Simulation summary

* hexagonal elpasolite Cs2NaGaF6: r²SCAN density 4.65 g/cm³, energy above competing phases -41 meV/atom, cohesive energy 4.13 eV/atom